Calculated properties

Compound  Space group  Method  Remark  Result
Ge1 La1 P1 Pd2  P4/mmm  DFT (r2SCAN)  -  cell volume (Z = 2) 185.1 Å³
HfZrSSe3  Pm  SevenNet-l3i5+D3(BJ) (machine-learned potential)  -  unit cell volume 143.9 Å³; number of formula units Z 1; volume per atom 23.98 Å³
CoCuIn2  P4/mmm  DFT-PBEsol  not the ground state  conventional cell volume (Z = 1) 61.86 Å³
O10 Os2 Ti3  P42/mnm  r2SCAN+U  -  cell volume 318.9 Å³; number of formula units Z 2
simple cubic Bi  Pm-3m  r2SCAN+D4  -  unit cell volume 34.04 Å³; number of atoms in the cell 1; volume per atom 34.04 Å³
NbMoCSi  Pmn21  SevenNet-0 (machine-learned potential)  -  unit-cell volume 107.4 Å³; number of atoms in the cell 8
Al3 Au1 Ge2 Y3  P-62m  DFT-PBEsol  -  conventional cell volume (9 atoms) 178.2 Å³
ramsdellite titania  Pnma  hybrid DFT (HSE06)  -  unit cell volume (Z = 4) 136.2 Å³
MgZn3Ag2F10  Cm  DFT (r2SCAN)  -  unit-cell volume 407.8 Å³; number of formula units Z 2; volume per atom 12.74 Å³
GdNiZn  Pnma  DFT (r2SCAN)  -  unit cell volume (12 atoms) 213.6 Å³
4H hexagonal perovskite barium rhodate  -  DFT (r2SCAN)  -  unit cell volume 275.6 Å³; number of atoms in the cell 20; volume per atom 13.78 Å³
half-Heusler yttrium platinum antimonide  -  SevenNet-l3i5+D3(BJ) (machine-learned potential)  -  unit cell volume (Z = 4) 280.5 Å³
Au1 Ca1 In1  Pnma  DFT (r2SCAN)  -  unit-cell volume 286.3 Å³; number of formula units Z 4
Al1 Mo1 Ni1 Ta1  F-43m  DFT-PBEsol  -  unit cell volume (Z = 4) 231.0 Å³
MgAl  Pmma  MEAM (force field)  -  cell volume V 79.53 Å³; number of atoms in the cell 4; volume per atom 19.88 Å³
F6 Na2 U1  P21/c  r2SCAN+U  -  cell volume V (18 atoms) 284.8 Å³; volume per atom 15.82 Å³
Al3 As3 Ga3 P2 Sb1  Cm  PET-OMAD-S (machine-learned potential)  -  unit cell volume 545.8 Å³; number of formula units Z 2; volume per atom 22.74 Å³
Br6 In2 W1  Fm-3m  hybrid DFT (HSE06)  -  unit-cell volume (Z = 4) 1120 Å³
Ba2 C1 Mn1 O5  Pc  DFT (r2SCAN)  -  cell volume (18 atoms) 267.3 Å³
Ba2 Mn1 O3  P-3m1  DFT (r2SCAN)  -  unit cell volume 103.2 Å³; number of formula units Z 1
Ca3 Cu2 Ge3  Cmcm  DFT (r2SCAN)  -  volume of the conventional unit cell 651.5 Å³; number of atoms in the cell 32; volume per atom 20.36 Å³
ordered Ta0.5Nb0.5N  P3m1  PET-MAD-S 1.6 (machine-learned potential)  -  unit cell volume (4 atoms) 51.82 Å³
CoSbS  P21/c  DFT-PBEsol  -  unit cell volume (12 atoms) 197.6 Å³; volume per atom 16.47 Å³
Ge2 Lu1 O7 Sc1  C2  SevenNet-l3i5 (machine-learned potential)  -  unit cell volume (Z = 2) 291.0 Å³
Cl4 I2 Rb2 Te1  C2/m  DFT (r2SCAN)  -  unit-cell volume (Z = 2) 657.0 Å³
Ag2 Ca1 Se2  P-3m1  hybrid DFT (HSE06)  -  volume of the unit cell (5 atoms) 116.8 Å³
Ga1 In2 N3  Cc  SevenNet-l3i5+D3(BJ) (machine-learned potential)  -  cell volume (24 atoms) 342.2 Å³
ZnAl2S4  I-4  r2SCANh  -  unit-cell volume 291.6 Å³; number of atoms in the cell 14; volume per atom 20.83 Å³
AgNbO3 (silver niobium oxide)  Cmcm  DFT-PBEsol  -  unit cell volume (40 atoms) 475.2 Å³
Bi1 Br6 Mg1 Rb1  P312  PET-OMat-S (machine-learned potential)  -  volume of the conventional unit cell 354.0 Å³; number of formula units Z 1; volume per atom 39.33 Å³
Ba1 O3 Ta1  Pm-3m  DFT (r2SCAN)  -  unit cell volume 68.50 Å³; number of formula units Z 1
Re2 S1 Te7 Zr2  P3m1  r2SCAN+rVV10  -  cell volume 328.7 Å³; number of formula units Z 1